{"formula": "Mg14GaBi", "sg": "No. 187", "xc": "r2SCAN meta-GGA", "E_f [eV/atom]": 0.0}
{"formula": "Ta8RuAlC6", "sg": "No. 187", "xc": "HSE06 hybrid DFT", "E_f [eV/atom]": -0.7}
{"formula": "Ti2Au2Al3Ga", "sg": "No. 69", "xc": "PET-MAD-S 1.6 (machine-learned potential)", "E_f [eV/atom]": -0.5}
{"formula": "Fe3Ni", "sg": "No. 65", "xc": "r2SCAN meta-GGA", "E_f [eV/atom]": 0.0}
{"formula": "Cd2ZnTe2Se", "sg": "No. 8", "xc": "r2SCAN meta-GGA", "E_f [eV/atom]": -0.6}
{"formula": "KPO3 (potassium metaphosphate)", "sg": "No. 14", "xc": "r2SCAN meta-GGA", "E_f [eV/atom]": -2.4, "measured": "KPO3 (monoclinic, P21/c): formation enthalpy -1246 kJ/mol, or -2.583 eV/atom"}
{"formula": "A15 V3Sn", "sg": "Pm-3n", "xc": "RPA@r2SCAN", "E_f [eV/atom]": -0.2, "measured": "formation enthalpy -66.9 kJ/mol, or -0.173 eV/atom (cubic, 298 K)"}
{"formula": "KBaBi", "sg": "No. 216", "xc": "r2SCAN meta-GGA", "E_f [eV/atom]": -0.9}
{"formula": "Ba4SSe3", "sg": "No. 166", "xc": "r2SCAN meta-GGA", "E_f [eV/atom]": -2.4}
{"formula": "Na2ScPaTe4", "sg": "No. 10", "xc": "r2SCAN+rVV10", "E_f [eV/atom]": -1.2}
{"formula": "Sr4SnPbO8", "sg": "No. 12", "xc": "SevenNet-0 (machine-learned potential)", "E_f [eV/atom]": -2.2}
{"formula": "Sc3Mg2In", "sg": "No. 123", "xc": "r2SCAN meta-GGA", "E_f [eV/atom]": -0.2}
{"formula": "ScBi3As4", "sg": "No. 6", "xc": "r2SCAN+rVV10", "E_f [eV/atom]": -0.4}
{"formula": "YbOsF6", "sg": "Fm-3m", "xc": "r2SCAN meta-GGA", "E_f [eV/atom]": -2.8}
{"formula": "Cu2CdZrTe4", "sg": "No. 39", "xc": "DFT-LDA", "remark": "doubtful: it includes the strain energy of another functional's geometry", "E_f [eV/atom]": -0.2}
{"formula": "Zn2Pt3O8", "sg": "No. 12", "xc": "r2SCAN meta-GGA", "E_f [eV/atom]": -0.9}